Computed values

r2SCAN gives NiAs-type PtSn [P6₃/mmc] an rms atomic displacement of platinum per Cartesian direction at 0 K of 0.032 angstrom and an rms atomic displacement of tin per Cartesian direction at 0 K of 0.036 angstrom.
r2SCAN with HSE06 band edges gives Ga vacancy in Y4Ga2O9 [P21/c] (site 4e at 0.09 0.67 0.39, in the growth that favours it most) (remark: further charges may be stable) a defect formation energy ΔHD,q (q = -3, EF = EV) of 11.02 eV.
r2SCAN gives NaLi4Pa3Se8 [R-3m] a Fermi-level DOS including spin-orbit effects of 0.50 per eV per atom.
r2SCAN predicts that monoclinic Li₅GaGe₂O₈ [P2₁] has a formation energy per atom of -2.13 eV atom⁻¹.
HSE06 predicts that AlGaTe2 [P4/nmm] (-1% biaxial strain in the (001) plane) has a volume of 24.4 Å³ per atom.
r2SCAN+rVV10 gives C2/c SrGa₄O₇ (110) covered by Fm3̄m Ag (110) (remark: this method failed a lab check: work of separation) an interface separation energy of 1.25 J/m2.
PBEsol predicts that orthorhombic Pt₂CuZn [Pmm2] has an incompressibility of 209 GPa.
r2SCAN predicts that Pt substituting for Te (site 3 of 5) in Ga7Te10 [R32] (1 in 20) has a substitution energy of 1.01 eV.
r2SCAN+U predicts that double perovskite Sr₂NiIrO₆ [P2₁/c] has a mean atoms-in-molecules (AIM) charge on Sr of 1.64 e, a mean atoms-in-molecules (AIM) charge on Ni of 1.41 e, a mean atoms-in-molecules (AIM) charge on Ir of 2.24 e and a mean atoms-in-molecules (AIM) charge on O of -1.15 e.
r2SCAN predicts that monoclinic BiRuO₄ [C2/c] (at 300 kelvin) has a cubic anharmonicity of the forces at classical thermal amplitudes as a percentage of the harmonic term of 15, a four-phonon share of heat-carrying phonon scattering in per cent of 11 and a coherences' conductivity κC as a percentage of total lattice thermal conductivity of 7.
r2SCAN+rVV10 gives monoclinic LiTl₂PaS₄ [P2/m] a volume of 24.6 Å³ per atom.
HSE06 predicts that a B dopant on a Ga site (BGa) in wurtzite GaN [P6₃mc] has a (+/0) donor level above the valence band of 0.04 eV and a donor ionization energy (+/0) of 3.15 eV.
PBEsol+DMFT at 600 K with a fixed double counting, paramagnetic gives orthorhombic Ti₃C₂N [Immm] a computed paramagnetic-phase band gap from dynamical mean-field theory of 0.0 eV, a m*/m_DFT from DMFT of 1.10, a Sommerfeld coefficient γ per formula unit from DMFT of 3.9 mJ/(mol K²), a largest equal-time local moment ⟨m_z²⟩^(1/2) from dynamical mean-field theory (DMFT) of 1.48 Bohr magnetons and a max. long-lived local moment mz (DMFT, PM phase) of 0.07 Bohr magnetons.
r2SCAN gives rhombohedral Sc₄PdCu₂Zn [R3̄m] a formation energy per atom of -0.46 eV atom⁻¹.
r2SCAN gives tetragonal Ni₅GaP [P4/mmm] an elastic constant C11 of 313 GPa, an elastic constant C12 of 161 GPa, an elastic constant C13 of 150 GPa, an elastic constant C33 of 319 GPa, an elastic constant C44 of 111 GPa and an elastic constant C66 of 121 GPa.
r2SCAN+rVV10 with HSE06 band edges gives an As vacancy (VAs) in monoclinic ZnInGeAs₃ [Cm] (at (0.51, 0, 0.23) on Wyckoff site 2a, growth optimized to form this defect) (remark: further charges may be stable) a defect formation energy ΔHD,q (q = +1, EF = EV) of 1.91 eV, a defect formation energy ΔHD,q (q = 0, EF = EV) of 2.14 eV and a defect formation energy ΔHD,q (q = -1, EF = EV) of 2.49 eV.
r2SCAN gives the (001) surface of La2Ni4GaSb3 [P-4m2] (ending in half a plane of La over Ni) a work function of 2.26 eV.
r2SCAN predicts that rhombohedral Hf₃MnFe₈ [R3m] has a minimum Fe–Fe interatomic distance of 2.44 angstrom, a closest Hf–Fe contact distance of 2.81 angstrom and a closest Mn–Fe contact distance of 2.86 angstrom.
Boltzmann equation in PET-MAD, on a structure that the potential relaxed and DFT didn't gives orthorhombic Pt₂GeO₆ [Pnnm] (temperature: 300) an orientationally averaged κph at T = 300 K from the BTE with MLIP force constants of 26.13 W m⁻¹ K⁻¹, a κL along the highest-κL direction (BTE, MLIP, 300 K) of 28.84 W m⁻¹ K⁻¹, a MLIP-BTE phonon thermal conductivity at 300 K, minimised over all directions of 22.45 W m⁻¹ K⁻¹, a κL anisotropy (max/min) at 300 K from the phonon BTE with an ML potential of 1.28, an isotropic average of κl at 300 K in the absence of isotopic disorder (MLFF-based Boltzmann transport calculation) of 26.60 W m⁻¹ K⁻¹ and an average phonon linewidth-to-frequency ratio at 300 K from the Boltzmann transport equation with a machine-learned interatomic potential of 0.71 %.
r2SCAN+rVV10 predicts that tetragonal AuInSe₂ [I4̄2m] (at 300 kelvin) has a κL along a of 3.0 W m⁻¹ K⁻¹, a lattice thermal conductivity along [010] of 3.0 W m⁻¹ K⁻¹ and a κL along c of 0.95 W m⁻¹ K⁻¹.
r2SCAN predicts that TiFe2Co3 [Cmmm] has a formation energy per atom of -0.26 eV atom⁻¹.
r2SCAN+rVV10 predicts that tetragonal Ca₃MgTe₄ [P4/mmm] has an energy above the convex hull of 36 meV per atom, a cohesive energy Ec of 3.98 eV atom⁻¹, a crystal density of 4.44 g/cm^3 and a spin-orbit-corrected formation energy per atom of -1.658 eV atom⁻¹.
r2SCAN predicts that cubic TiMnFeGa [F4̄3m] has a closest Fe–Ga contact distance of 2.61 angstrom, a closest Mn–Ga contact distance of 2.61 angstrom and a closest Ti–Mn contact distance of 2.61 angstrom.
HSE06 predicts that orthorhombic NaAgPbBr₄ [Imma] has a computed band-gap energy of 3.67 eV.
r2SCAN+rVV10 predicts that 1L-PtSSe/1L-MoₓW₁₋ₓSe₂ (x = 0.75) has an interlayer adhesion energy of 15.97 meV/Å², a separation between the two sheets of 3.532 angstrom and an interface dipole energy of 0.034 eV.
r2SCAN predicts that CrRhAs2 [Pmn21] has an elastic constant C44 of 88.4 GPa, an elastic constant C55 of 60.5 GPa and an elastic constant C66 of 81.0 GPa.
r2SCAN+rVV10 predicts that Tl2Pu2TiS6 [C2/m] has a computed direct band gap of 0.41 eV and a computed SOC-corrected band gap of 0.12 eV.
r2SCAN gives rhombohedral Ni₃Rh₃Zn [R3̄] a principal EFG component Vzz at the Zn site of 0.77 ×10²¹ V/m², an EFG asymmetry parameter η at the Zn site of 0.00, an abs(CQ) for Zn of 2.26 MHz and a highest ν_NQR(Zn) of 0.677 MHz.
r2SCAN gives monoclinic YCrOSe₂ [C2/m] an incompressibility of 101 GPa.
r2SCAN+rVV10 predicts that monoclinic CrAsS₄ [C2/m] has an effective hole mass for density of states calculations of 2.0 mₑ, a valence band effective density of states Nv at 300 K of 7.3e+19 cm⁻³ and a VB1–VB2 splitting in the spin channel of the VBM of 0.01 eV.
r2SCAN predicts that tetragonal Sr₂Ti₂As₂OF₂ [I4/mmm] has a largest sphere-integrated spin magnetisation of 0.46 Bohr magnetons.
r2SCAN predicts that tetragonal Sr₂IrAgC [P4/mmm] has a bare intraband plasma frequency ħω_p of 4.26 eV, a minimum Drude plasma frequency over polarization directions of 2.13 eV, a lowest plasmon energy ħω_pl of 12.74 eV, a solar-weighted absorptance of an optically thick sample of 49 %, a light transmittance τv of a 10 nm layer of 39 % and a hyperbolic window width of 0.43 eV.